Calculated properties

With EAM (force field), we obtain for orthorhombic TiTaCo₃Al₃ [Pmm2] (remark: doubtful: it relaxed to a cell whose proportions differ from the given one's by over 8%) a volume of the conventional unit cell of 116.2 Å³ and a number of atoms in the cell of 8.
With r²SCAN, we obtain for rhombohedral Sr₄Pt₄GeP₃ [R3] a cell volume V (hexagonal axes) of 805.3 Å³ and a number of atoms in the cell of 36.
Calculations on rhombohedral CaNiCu₂ [R3m] with HISS yield a cell volume V (hexagonal axes) of 214.2 Å³ and a number of formula units Z of 3.
Calculations on B-diniobium pentoxide with r2SCAN+rVV10 yield a unit cell volume of 333.2 Å³ and a number of atoms in the cell of 28.
Calculations on IrCu [P4/nmm] with r²SCAN yield a unit-cell volume of 51.85 Å³ and a number of atoms in the cell of 4.
With r2SCAN+rVV10, we obtain for hexagonal LiV₃Te₄ [P6₃/mmc] a volume of the unit cell (16 atoms) of 358.9 Å³.
Calculations on orthorhombic Hf₂Ni₃Si₄ [Cmce] with GGA-PBEsol yield a unit cell volume (Z = 4) of 473.6 Å³.
With PET-OMat (a learned potential that was trained on PBE), at its own relaxed structure and not DFT's, we obtain for monoclinic YCl₃ (yttrium trichloride) [C2/m] a unit cell volume (16 atoms) of 572.5 Å³.
Calculations on X2 phase yttrium oxyorthosilicate with r²SCAN yield a unit-cell volume (64 atoms) of 858.2 Å³ and a volume per atom of 13.41 Å³.
Calculations on zircon-type ZrSiO₄ with PET-MAD-S 1.6+D3(BJ) (machine-learned potential) yield a unit cell volume of 260.9 Å³, a number of atoms in the cell of 24 and a volume per atom of 10.87 Å³.
Calculations on ThSnS3 [P21/m] with r²SCAN yield a unit cell volume (10 atoms) of 253.7 Å³.
With GGA-PBE, we obtain for orthorhombic YGa₃N₄ [Cmmm] a cell volume V of 177.6 Å³, a number of formula units Z of 2 and a volume per atom of 11.10 Å³.
Calculations on MoRu3 [I4/mmm] with r²SCAN yield a unit cell volume (Z = 2) of 112.3 Å³.
Calculations on orthorhombic BaZn₂AlGe [Fmm2] with HSE yield a unit cell volume (Z = 4) of 445.5 Å³ and a volume per atom of 22.28 Å³.
With MACE-MPA-0 (machine-learned potential), we obtain for rhombohedral MnCdSe₂ [R3̄m] (remark: doubtful: it relaxed to a cell whose proportions differ from the given one's by over 8%) a unit cell volume (hexagonal axes, Z = 3) of 292.8 Å³ and a volume per atom of 24.40 Å³.
Calculations on Ta5TiCN5 [P3m1] with BEEF-vdW yield a conventional cell volume of 131.0 Å³ and a number of atoms in the cell of 12.